Crystal  Functional  Splitting between the top valence band and the next same-spin band [eV]
olivine cobalt(III) phosphate  r2SCAN+U  0.00